Simulation summary

[r2SCAN meta-GGA] MgV2O5 [Cmcm], V 2p core level, reference: vanadium, in space group 229: initial-state CLS = 1.23 eV